With r2SCAN meta-GGA, we obtain for Ti2CrAg in P4/mmm, tetragonal a plasma frequency of 3.77 eV, a rms Fermi velocity of 3.71 ×10⁵ m/s, a resistivity times mean free path of 14.0 ×10⁻¹⁶ Ω m², a lowest plasma frequency of 2.99 eV, a highest plasma frequency of 4.11 eV and a resistivity times mean free path along best axis of 12.1 ×10⁻¹⁶ Ω m².

With r2SCAN meta-GGA, we obtain for YCoAl in P-62m, hexagonal a plasma frequency of 2.14 eV, a rms Fermi velocity of 2.30 ×10⁵ m/s, a resistivity times mean free path of 27.0 ×10⁻¹⁶ Ω m², a lowest plasma frequency of 1.45 eV, a highest plasma frequency of 3.09 eV and a resistivity times mean free path along best axis of 14.0 ×10⁻¹⁶ Ω m².

Calculations on SrCuAlGe2 in I-4m2, tetragonal with r2SCAN meta-GGA yield a plasma frequency of 3.39 eV, a rms Fermi velocity of 5.34 ×10⁵ m/s, a resistivity times mean free path of 25.3 ×10⁻¹⁶ Ω m², a lowest plasma frequency of 3.04 eV, a highest plasma frequency of 3.56 eV and a resistivity times mean free path along best axis of 24.2 ×10⁻¹⁶ Ω m².

With r2SCAN meta-GGA, we obtain for beta-Zr in Im-3m a plasma frequency of 6.30 eV, a rms Fermi velocity of 4.49 ×10⁵ m/s and a resistivity times mean free path of 5.81 ×10⁻¹⁶ Ω m².

Calculations on Sr5YIn6 in Immm, orthorhombic with r2SCAN meta-GGA yield a plasma frequency of 3.60 eV, a rms Fermi velocity of 6.02 ×10⁵ m/s, a resistivity times mean free path of 24.5 ×10⁻¹⁶ Ω m², a lowest plasma frequency of 3.04 eV, a highest plasma frequency of 4.08 eV and a resistivity times mean free path along best axis of 20.1 ×10⁻¹⁶ Ω m².

With r2SCAN meta-GGA, we obtain for HoPdSn in P-62m, hexagonal a plasma frequency of 3.12 eV, a rms Fermi velocity of 4.93 ×10⁵ m/s, a resistivity times mean free path of 25.4 ×10⁻¹⁶ Ω m², a lowest plasma frequency of 2.64 eV, a highest plasma frequency of 3.91 eV and a resistivity times mean free path along best axis of 15.9 ×10⁻¹⁶ Ω m².

Calculations on MgVNi2 in P4/mmm, tetragonal with r2SCAN meta-GGA yield a plasma frequency of 3.31 eV, a rms Fermi velocity of 2.97 ×10⁵ m/s, a resistivity times mean free path of 16.0 ×10⁻¹⁶ Ω m², a lowest plasma frequency of 3.17 eV, a highest plasma frequency of 3.56 eV and a resistivity times mean free path along best axis of 15.7 ×10⁻¹⁶ Ω m².

Calculations on Y2Pt3GaSi4 in P-4m2, tetragonal with r2SCAN meta-GGA yield a plasma frequency of 4.88 eV, a rms Fermi velocity of 7.30 ×10⁵ m/s, a resistivity times mean free path of 16.0 ×10⁻¹⁶ Ω m², a lowest plasma frequency of 2.68 eV, a highest plasma frequency of 5.67 eV and a resistivity times mean free path along best axis of 12.2 ×10⁻¹⁶ Ω m².

With r2SCAN meta-GGA, we obtain for Y5P4O in I4, tetragonal a plasma frequency of 3.13 eV, a rms Fermi velocity of 6.60 ×10⁵ m/s, a resistivity times mean free path of 33.9 ×10⁻¹⁶ Ω m², a lowest plasma frequency of 2.88 eV, a highest plasma frequency of 3.57 eV and a resistivity times mean free path along best axis of 26.7 ×10⁻¹⁶ Ω m².

Calculations on MnCo2 in I4/mmm with r2SCAN meta-GGA yield a plasma frequency of 5.35 eV, a rms Fermi velocity of 6.20 ×10⁵ m/s, a resistivity times mean free path of 12.9 ×10⁻¹⁶ Ω m², a lowest plasma frequency of 5.16 eV, a highest plasma frequency of 5.72 eV and a resistivity times mean free path along best axis of 12.4 ×10⁻¹⁶ Ω m².

With r2SCAN meta-GGA, we obtain for Sr2MgPt3As4 in P-4m2, tetragonal a plasma frequency of 3.83 eV, a rms Fermi velocity of 7.04 ×10⁵ m/s, a resistivity times mean free path of 24.3 ×10⁻¹⁶ Ω m², a lowest plasma frequency of 2.44 eV, a highest plasma frequency of 4.36 eV and a resistivity times mean free path along best axis of 19.1 ×10⁻¹⁶ Ω m².

Calculations on Ca3Zn2Si4 in C2/m, monoclinic with r2SCAN meta-GGA yield a plasma frequency of 2.74 eV, a rms Fermi velocity of 5.02 ×10⁵ m/s, a resistivity times mean free path of 38.3 ×10⁻¹⁶ Ω m², a lowest plasma frequency of 1.27 eV, a highest plasma frequency of 3.79 eV and a resistivity times mean free path along best axis of 22.6 ×10⁻¹⁶ Ω m².

Calculations on Nb6GaSb in Pm-3, cubic with r2SCAN meta-GGA yield a plasma frequency of 3.44 eV, a rms Fermi velocity of 2.63 ×10⁵ m/s, a resistivity times mean free path of 12.0 ×10⁻¹⁶ Ω m² and a spin polarisation of current of -16 %.

With r2SCAN meta-GGA, we obtain for NbRuRhGa in I-4m2, tetragonal a plasma frequency of 4.47 eV, a rms Fermi velocity of 6.19 ×10⁵ m/s, a resistivity times mean free path of 15.4 ×10⁻¹⁶ Ω m², a lowest plasma frequency of 1.72 eV, a highest plasma frequency of 7.36 eV and a resistivity times mean free path along best axis of 5.73 ×10⁻¹⁶ Ω m².

With r2SCAN meta-GGA, we obtain for Ga5Sn2 in C2/m, monoclinic a plasma frequency of 7.15 eV, a rms Fermi velocity of 10.9 ×10⁵ m/s, a resistivity times mean free path of 11.2 ×10⁻¹⁶ Ω m², a lowest plasma frequency of 4.50 eV, a highest plasma frequency of 8.29 eV and a resistivity times mean free path along best axis of 8.55 ×10⁻¹⁶ Ω m².

With r2SCAN meta-GGA, we obtain for Ni3Pt in Pmmm a plasma frequency of 6.40 eV, a rms Fermi velocity of 3.91 ×10⁵ m/s, a resistivity times mean free path of 6.10 ×10⁻¹⁶ Ω m², a lowest plasma frequency of 6.08 eV, a highest plasma frequency of 6.65 eV and a resistivity times mean free path along best axis of 5.39 ×10⁻¹⁶ Ω m².

Calculations on ScNiSn in Pnma, orthorhombic with r2SCAN meta-GGA yield a plasma frequency of 3.57 eV, a rms Fermi velocity of 4.49 ×10⁵ m/s, a resistivity times mean free path of 18.1 ×10⁻¹⁶ Ω m², a lowest plasma frequency of 3.04 eV, a highest plasma frequency of 4.15 eV and a resistivity times mean free path along best axis of 13.2 ×10⁻¹⁶ Ω m².

With r2SCAN+rVV10, we obtain for Pb6Se5 in C2/m, monoclinic a plasma frequency of 1.21 eV, a rms Fermi velocity of 4.65 ×10⁵ m/s, a resistivity times mean free path of 166 ×10⁻¹⁶ Ω m², a lowest plasma frequency of 1.16 eV, a highest plasma frequency of 1.28 eV and a resistivity times mean free path along best axis of 155 ×10⁻¹⁶ Ω m².

Calculations on HfTaNiSi2 in C2/m, monoclinic with r2SCAN meta-GGA yield a plasma frequency of 2.75 eV, a rms Fermi velocity of 3.06 ×10⁵ m/s, a resistivity times mean free path of 22.0 ×10⁻¹⁶ Ω m², a lowest plasma frequency of 2.27 eV, a highest plasma frequency of 3.26 eV and a resistivity times mean free path along best axis of 15.6 ×10⁻¹⁶ Ω m².

Calculations on Y3Ir2Ga2 in Pbcm, orthorhombic with r2SCAN meta-GGA yield a plasma frequency of 2.29 eV, a rms Fermi velocity of 2.83 ×10⁵ m/s, a resistivity times mean free path of 29.4 ×10⁻¹⁶ Ω m², a lowest plasma frequency of 1.79 eV, a highest plasma frequency of 2.97 eV and a resistivity times mean free path along best axis of 19.8 ×10⁻¹⁶ Ω m².

Calculations on ScMnB4 in P6/mmm, hexagonal with r2SCAN meta-GGA yield a plasma frequency of 4.88 eV, a rms Fermi velocity of 5.46 ×10⁵ m/s, a resistivity times mean free path of 11.8 ×10⁻¹⁶ Ω m², a lowest plasma frequency of 4.44 eV, a highest plasma frequency of 5.08 eV and a resistivity times mean free path along best axis of 11.2 ×10⁻¹⁶ Ω m².

Calculations on Ba3Mg4Pd4 in Immm with r2SCAN meta-GGA yield a plasma frequency of 3.48 eV, a rms Fermi velocity of 5.28 ×10⁵ m/s, a resistivity times mean free path of 23.0 ×10⁻¹⁶ Ω m², a lowest plasma frequency of 2.46 eV, a highest plasma frequency of 3.92 eV and a resistivity times mean free path along best axis of 18.2 ×10⁻¹⁶ Ω m².

With r2SCAN+rVV10, we obtain for Au3Sn2Sb2 in C2/m a plasma frequency of 5.66 eV, a rms Fermi velocity of 8.94 ×10⁵ m/s, a resistivity times mean free path of 14.5 ×10⁻¹⁶ Ω m², a lowest plasma frequency of 4.31 eV, a highest plasma frequency of 6.58 eV and a resistivity times mean free path along best axis of 11.2 ×10⁻¹⁶ Ω m².

Calculations on Sn4SbAsTe2 in P2/m, monoclinic with r2SCAN+rVV10 yield a plasma frequency of 6.07 eV, a rms Fermi velocity of 8.39 ×10⁵ m/s, a resistivity times mean free path of 12.1 ×10⁻¹⁶ Ω m², a lowest plasma frequency of 5.66 eV, a highest plasma frequency of 6.34 eV and a resistivity times mean free path along best axis of 11.2 ×10⁻¹⁶ Ω m².

Calculations on ScPSe in Pnma with r2SCAN meta-GGA yield a plasma frequency of 0.47 eV, a rms Fermi velocity of 2.10 ×10⁵ m/s, a resistivity times mean free path of 500 ×10⁻¹⁶ Ω m², a lowest plasma frequency of 0.30 eV, a highest plasma frequency of 0.55 eV and a resistivity times mean free path along best axis of 385 ×10⁻¹⁶ Ω m².

With r2SCAN+rVV10, we obtain for Sn3AsTe2 in I4/mmm, tetragonal a plasma frequency of 4.39 eV, a rms Fermi velocity of 6.29 ×10⁵ m/s, a resistivity times mean free path of 18.4 ×10⁻¹⁶ Ω m², a lowest plasma frequency of 2.93 eV, a highest plasma frequency of 4.97 eV and a resistivity times mean free path along best axis of 14.5 ×10⁻¹⁶ Ω m².

Calculations on La2ZnGa3Al4 in P-4m2 with r2SCAN meta-GGA yield a plasma frequency of 4.16 eV, a rms Fermi velocity of 6.20 ×10⁵ m/s, a resistivity times mean free path of 19.1 ×10⁻¹⁶ Ω m², a lowest plasma frequency of 3.55 eV, a highest plasma frequency of 4.43 eV and a resistivity times mean free path along best axis of 17.7 ×10⁻¹⁶ Ω m².

With r2SCAN meta-GGA, we obtain for ScZrInGa in P4mm, tetragonal a plasma frequency of 4.03 eV, a rms Fermi velocity of 4.22 ×10⁵ m/s, a resistivity times mean free path of 14.5 ×10⁻¹⁶ Ω m², a lowest plasma frequency of 2.86 eV, a highest plasma frequency of 4.50 eV and a resistivity times mean free path along best axis of 11.9 ×10⁻¹⁶ Ω m².

With r2SCAN meta-GGA, we obtain for VNiAl2 in P4/mmm, tetragonal a plasma frequency of 3.25 eV, a rms Fermi velocity of 3.78 ×10⁵ m/s, a resistivity times mean free path of 18.4 ×10⁻¹⁶ Ω m², a lowest plasma frequency of 3.19 eV, a highest plasma frequency of 3.36 eV and a resistivity times mean free path along best axis of 18.2 ×10⁻¹⁶ Ω m².

With r2SCAN meta-GGA, we obtain for YVFe2 in P4/mmm, tetragonal a plasma frequency of 3.81 eV, a rms Fermi velocity of 2.61 ×10⁵ m/s, a resistivity times mean free path of 10.6 ×10⁻¹⁶ Ω m², a lowest plasma frequency of 2.88 eV, a highest plasma frequency of 4.20 eV and a resistivity times mean free path along best axis of 9.17 ×10⁻¹⁶ Ω m².

With r2SCAN meta-GGA, we obtain for Sc3Zr2Cu3 in Immm, orthorhombic a plasma frequency of 3.47 eV, a rms Fermi velocity of 3.22 ×10⁵ m/s, a resistivity times mean free path of 14.3 ×10⁻¹⁶ Ω m², a lowest plasma frequency of 2.68 eV, a highest plasma frequency of 4.08 eV and a resistivity times mean free path along best axis of 11.4 ×10⁻¹⁶ Ω m².

With r2SCAN meta-GGA, we obtain for V3NiPt4 in Pmmm a plasma frequency of 2.77 eV, a rms Fermi velocity of 2.32 ×10⁵ m/s, a resistivity times mean free path of 16.9 ×10⁻¹⁶ Ω m², a lowest plasma frequency of 2.61 eV, a highest plasma frequency of 2.89 eV and a resistivity times mean free path along best axis of 14.9 ×10⁻¹⁶ Ω m².